Crystal, Symmetry, Case, Method, Surface electron affinity (EA) [eV], lab value
chalcostibite CuSbS2 (102), Pnma, "terminated by S over 2 Cu, from the bulk band edges", HSE06 hybrid DFT, 3.83, CuSbS2 (Pnma): surface electron affinity 3.43 eV (XPS)
SnSi2O6 (11-1), C2/c, "terminated by O over Si, from the bulk band edges", HSE06 hybrid DFT, 4.43, -
Y2CrO6 (001), C2/c, "terminated by YO over O, from the bulk band edges", r2SCAN meta-GGA, 4.10, -
scheelite-type CsTcO4 (001), I4_1/a, thickness t = 13.9 Å, r2SCAN meta-GGA, 3.65, -
vlodavetsite (Ca2Al(SO4)2ClF2·4H2O), -, "(100) face, terminated by O over O2H2, from the bulk band edges", r2SCAN meta-GGA, 1.60, -
MgIn2SnAs4 (101), I-42m, "terminated by a half-occupied layer of Mg over As, from the bulk band edges", r²SCAN+rVV10, 4.36, -
BiInS3 (001), P2_1/m, "terminated by S over Bi, from the bulk band edges", r²SCAN+rVV10, 4.65, -
Hg2SSe (110), I-42d, thickness t = 10.6 Å, r²SCAN+rVV10, 4.96, -
Sr6NbO8 (111), Fm-3m, "terminated by a half-occupied layer of Sr over O, from the bulk band edges", HSE06 hybrid DFT, 1.83, -
Cs2Al2O(PO4)2 (1-10), P-1, "terminated by O over Cs and P, from the bulk band edges", r2SCAN meta-GGA, 1.39, -
NaBeP (11-20), P6_3/mmc, thickness t = 3.7 Å, r2SCAN meta-GGA, 1.84, -
Sr4CaO5, I4/m, "(310) surface, ending in Sr4CaO5 over Sr4CaO5, from the bulk band edges", HSE06 hybrid DFT, -0.25, -